First-principles data

| Crystal | Space group | Case | Method | Remark | Result |
|---|---|---|---|---|---|
| InAl | P2₁/m | - | r²SCAN | - | ε′(633 nm) -51; imaginary dielectric function ε2(633 nm) 21 |
| Mg₂CdZn₂Se₅ | R3m | +1.5% biaxial strain in the (0001) plane, other dimensions held | r²SCAN | - | softest optical mode frequency at q = 0 (negative if unstable) 32.86 cm-1; average high-frequency dielectric constant 5.519; directionally averaged long-wavelength refractive index 2.349 |
| BaSrCdAs₂ | Cmc2₁ | - | r2SCAN+rVV10 | - | arsenic 4p occupation number per atom 4.8; occupied As 4p band centre relative to the VBM -1.53 eV |
| BaYCuTe3 | Cmcm | - | r2SCAN+rVV10 | - | dν/dP of the highest-wavenumber mode 5.4 cm-1/GPa; Grüneisen parameter of the highest-frequency mode 1.26; minimum mode Grüneisen parameter γ_min (ω ≥ 50 cm-1) 0.5; modulus of volume elasticity 42 GPa |
| C2/c Y2SiO5(11-1) on Fm-3m Pt(111), which rearranged | - | - | r2SCAN+rVV10 | an idealized interface; this method failed its lab check | inverse interfacial capacitance density at fixed ionic positions 1.0 m²/F; clamped-ion equivalent oxide thickness change ΔEOT 0.3 Å |
| cristobalite-type BAsO4 | I-4 | - | r²SCAN | - | largest electro-optic tensor element rij 2.30 pm/V; maximum electro-optic figure of merit n³r 11.1 pm/V; max. EO figure of merit n³r/εr (εr parallel to the field) 2.03 pm/V |
| P63/mmc Cr2AlC(0001) on Fm-3m LiF(100) | - | - | r2SCAN+rVV10 | - | shortest nearest-neighbor distance across the interface 2.34 Å; interfacial dipole energy 2.66 eV |
| BaMgAl2Sn | Imm2 | - | r²SCAN | - | bare conduction-electron plasma energy Ep 2.48 eV; minimum Drude plasma frequency over polarization directions 2.05 eV; lowest plasmon excitation energy 11.56 eV; solar-weighted absorptance of an optically thick sample 46 %; luminous transmittance of a 10 nm thick film 18 %; width of the hyperbolic region 0.00 eV |
| HfTi₂NiPd₃As₄ | Pm | - | r²SCAN | - | N(EF) including spin-orbit coupling 0.15 per eV per atom |
| BaY₂Te₄ | Pnma | Ba antisite on the Y site, site 4c at 0.06 0.25 0.39 | HSE06 | - | (0/-) level relative to the valence band maximum 0.03 eV; (0/-) level's depth below the conduction band minimum 1.38 eV |
| V₂Mn | I4/mmm | - | r²SCAN | - | absorptive part of the interband relative permittivity at 3 eV 26; absorptive part of the interband relative permittivity at 5 eV 9.5 |
| Ti₂FeNiPt₂Al₂ | P4̄m2 | - | r²SCAN | - | ρ × λ (worst axis) 15.5 ×10⁻¹⁶ Ω m² |
| ScPd₂Ga₃ | P6/mmm | - | r²SCAN | - | bulk modulus 129 GPa |
| spinel Y2MgS4 | Fd-3m | Ca on Y's site | r2SCAN with HSE06 band edges | further charges may be stable | unpaired-electron count n_unp at a net charge of 0 1; unpaired-electron count n_unp at a net charge of -1 0.00 |
| Mg₃Ru₃Ge₂Si | P6̄2m | - | r²SCAN | metallic, and in good metals electrons carry most of the heat | ratio of bulk to shear moduli (K/G) 2.08; vl 5.92 km s⁻¹; shear sound velocity 3.21 km s⁻¹; mean acoustic wave velocity 3.58 km s⁻¹; Debye temperature 433 K; κ_min 1.1 W m-1 K-1 |
| Fe3Ni | P4/mmm | - | r²SCAN | - | bare conduction-electron plasma energy Ep 6.67 eV; minimum Drude plasma frequency over polarization directions 6.08 eV; lowest plasmon excitation energy 12.09 eV; plasmonic quality factor −ε1/ε2 at 633 nm 0.08; solar-weighted absorptance of an optically thick sample 36 %; luminous transmittance of a 10 nm thick film 19 % |
| IrTe6Br3 | R-3c | F on Br's site, in equilibrium with the phases into which the crystal would decompose | r2SCAN+rVV10 with HSE06 band edges | - | defect formation enthalpy with the Fermi energy at midgap 0.54 eV |
| BeMn₂O₈ | P3̄m1 | - | rVV10 | - | formation energy from the elements -1.48 eV atom⁻¹ |
| Ce2NpZrN4 | P2/m | - | r²SCAN | - | magnetization M 0.00 μB per atom |
| TaRu7 | P-6m2 | neutral Ta vacancy, Ta-rich | r²SCAN | - | E_f 4.01 eV |
| KPr(SO4)2 | P-1 | neutral O vacancy, site 2i at 0.17 0.88 0.1, O-rich | r²SCAN | - | E_f 2.97 eV |
| LiFeCr₄O₈ | F4̄3m | - | r2SCAN+U | - | formation energy from the elements -2.29 eV atom⁻¹ |
| In2BiSbS2 | Cm | - | LDA | doubtful: it includes the strain energy of another functional's geometry | mixing energy relative to InSbS and InBiS in the C2/m structure 0.060 meV per atom |
| Ge3Si13 | P1 | - | r²SCAN | signs depend on the cell's orientation | electronic contribution to the Pockels coefficient r33 0.02 pm/V; electronic contribution to the Pockels coefficient r22 0.01 pm/V; electronic contribution to the Pockels coefficient r11 0.00 pm/V; electronic contribution to the Pockels coefficient r43 0.01 pm/V; electronic contribution to the Pockels coefficient r32 0.01 pm/V; electronic contribution to the Pockels coefficient r13 0.00 pm/V |